WRu5Si4 (space group P4/mmm, #123) by r2SCAN → energy above hull 2 meV/atom, cohesive energy 6.36 eV/atom, states at Fermi level 0.25 per eV per atom, unenhanced Sommerfeld coefficient 5.9 mJ/(mol K²), density 10.41 g/cm³, formation energy with spin-orbit coupling -0.538 eV/atom
HfNi2Si2 (space group I4/mmm, #139) by PBEsol+DMFT → electronic heat capacity coefficient γ 5.765 mJ/(mol K²)
Cu2Ni4Sn3Sb3 (space group R32) by PBEsol+DMFT → electronic heat capacity coefficient γ 11.26 mJ/(mol K²)
TaPd(110) (space group P4/nmm, #129), film 4.6 angstroms in thickness by PBEsol+DMFT → electronic heat capacity coefficient γ 7.046 mJ/(mol K²)
VW2Mo2 (space group R-3m, #166) by r2SCAN → energy above hull 0.0 meV/atom, cohesive energy 6.47 eV/atom, states at Fermi level 0.44 per eV per atom, unenhanced Sommerfeld coefficient 5.20 mJ/(mol K²), density 13.27 g/cm³, formation energy with spin-orbit coupling -0.084 eV/atom
CoNi2Cu2 (space group P-3m1, #164) by r2SCAN → energy above hull 36 meV/atom, cohesive energy 4.34 eV/atom, states at Fermi level 0.75 per eV per atom, unenhanced Sommerfeld coefficient 8.80 mJ/(mol K²), density 9.24 g/cm³
Lu3ZrO (space group Pm-3m, #221) by PBEsol → lowest optical phonon at the zone centre (negative if imaginary) 100.8 cm⁻¹, mean linear thermal expansion coefficient at 300 K 10.88 10⁻⁶/K, mean Grüneisen parameter at 300 K 1.453, heat capacity at constant pressure at 300 K 123.25 J/(mol K), entropy at 298.15 K 194.70 J/(mol K)
Eu6In2NH (space group Fm-3m, #225) by r2SCAN+rVV10 → energy above hull 0.0 meV/atom, cohesive energy 3.41 eV/atom, states at Fermi level 1.16 per eV per atom, unenhanced Sommerfeld coefficient 27.3 mJ/(mol K²), density 7.39 g/cm³
Co2Al (space group P63/mmc), on the lattice of Pd2Al by PBEsol+DMFT → electronic heat capacity coefficient γ 156.18 mJ/(mol K²)
Mg2Pt2Zn3 (space group C2/m, #12) by r2SCAN → energy above hull 48 meV/atom, cohesive energy 3.30 eV/atom, states at Fermi level 0.22 per eV per atom, unenhanced Sommerfeld coefficient 3.64 mJ/(mol K²), density 10 g/cm³, formation energy with spin-orbit coupling -0.538 eV/atom
Y4Cu2Ga5 (space group P2/m) by r2SCAN → energy above hull 172 meV/atom, cohesive energy 3.99 eV/atom, states at Fermi level 0.65 per eV per atom, unenhanced Sommerfeld coefficient 16.8 mJ/(mol K²), density 6.08 g/cm³
CrIr3 (space group Pm-3m, #221) by PBEsol+DMFT → electronic heat capacity coefficient γ 18.040 mJ/(mol K²)
Ti2Rh3Pt3 (space group Pmmm, #47) by r2SCAN → energy above hull 0.0 meV/atom, cohesive energy 6.20 eV/atom, states at Fermi level 0.58 per eV per atom, unenhanced Sommerfeld coefficient 10.96 mJ/(mol K²), density 14.24 g/cm³, formation energy with spin-orbit coupling -0.856 eV/atom
BaAgAu2Si (space group P4/mmm, #123) by r2SCAN → energy above hull 133 meV/atom, cohesive energy 3.67 eV/atom, states at Fermi level 0.31 per eV per atom, unenhanced Sommerfeld coefficient 3.60 mJ/(mol K²), density 9.09 g/cm³, formation energy with spin-orbit coupling -0.378 eV/atom
A15 Mo3Ge (space group Pm-3n) by r2SCAN → mean linear thermal expansion coefficient at 300 K 6.388 10⁻⁶/K, mean Grüneisen parameter at 300 K 1.880, heat capacity at constant pressure at 300 K 94.56 J/(mol K), entropy at 298.15 K 114.08 J/(mol K)
Ga2AlCrO6 (space group R3, #146) by r2SCAN+U → isochoric heat capacity (50 K) 11 J/(mol K), isochoric heat capacity (100 K) 48 J/(mol K), isochoric heat capacity (200 K) 127 J/(mol K), isochoric heat capacity (298 K) 175 J/(mol K), isochoric heat capacity (600 K) 226 J/(mol K), isochoric heat capacity (1000 K) 241 J/(mol K)